Calculated properties

Compound, Symmetry, Method, Result
Ca2Pd6Si, R-3m, r²SCAN, density ρ 7.89 g/cm3; cohesion energy 4.49 eV atom⁻¹; density of states at the Fermi level 0.205 per eV per atom
Sr₈As₅I, "I4̄, tetragonal", r²SCAN+rVV10, density ρ 4.63 g/cm3; energy relative to competing phases -10 meV per atom; cohesion energy 3.77 eV atom⁻¹
AgSbS, "Pnma, orthorhombic", r²SCAN+rVV10, density ρ 5.45 g/cm3; energy relative to competing phases 72 meV per atom; cohesion energy 3.12 eV atom⁻¹
Sr2FeAuS4, Cmcm, r²SCAN, density ρ 4.45 g/cm3; energy relative to competing phases 107 meV per atom; cohesion energy 4.26 eV atom⁻¹